Computed values

[r²SCAN] Ag₂CuAl (P4mm): mean Bader charge on silver atoms = -0.30 e, mean Bader charge on copper atoms = -0.79 e, mean Bader charge on aluminum atoms = 1.39 e
[r²SCAN] Ti₅Si₂As (I4/mcm): mean Bader charge on titanium atoms = 1.05 e, mean Bader charge on silicon atoms = -1.70 e, mean Bader charge on arsenic atoms = -1.85 e
[r²SCAN] Ti₃PN₂ (P6₃/mmc): mean Bader charge on titanium atoms = 1.68 e, mean Bader charge on phosphorus atoms = -1.36 e, mean Bader charge on nitrogen atoms = -1.84 e
[r²SCAN] Tm₃Fe₂Ge₃ (Cmcm): mean Bader charge on thulium atoms = 1.50 e, mean Bader charge on iron atoms = -0.25 e, mean Bader charge on germanium atoms = -1.33 e
[r²SCAN] BiOsSe (P2₁/c): mean Bader charge on bismuth atoms = 0.47 e, mean Bader charge on osmium atoms = -0.08 e, mean Bader charge on selenium atoms = -0.38 e
[r²SCAN] MnPd3Zn2 (Cmmm): mean Bader charge on manganese atoms = 0.85 e, mean Bader charge on palladium atoms = -0.57 e, mean Bader charge on zinc atoms = 0.43 e
[r2SCAN+rVV10] KInSe₂ (C2/c): mean Bader charge on potassium atoms = 0.83 e, mean Bader charge on indium atoms = 1.13 e, mean Bader charge on selenium atoms = -0.98 e
[r²SCAN] ordered Ag₂Te₀.₅Se₂.₅ (I4/m): mean Bader charge on silver atoms = 0.42 e, mean Bader charge on tellurium atoms = 0.76 e, mean Bader charge on selenium atoms = -0.49 e
[r²SCAN] MnIr₅ (Amm2): mean Bader charge on manganese atoms = 0.92 e, mean Bader charge on iridium atoms = -0.18 e
[r²SCAN] Hf₆CoTe₂ (P-62m): mean Bader charge on hafnium atoms = 0.92 e, mean Bader charge on cobalt atoms = -2.07 e, mean Bader charge on tellurium atoms = -1.71 e
[r²SCAN] Pd₃Al₂ (I4/mmm): mean Bader charge on palladium atoms = -1.29 e, mean Bader charge on aluminum atoms = 1.93 e
[r²SCAN] CeCu₂P₂ (P-3m1): mean Bader charge on cerium atoms = 1.63 e, mean Bader charge on copper atoms = 0.27 e, mean Bader charge on phosphorus atoms = -1.08 e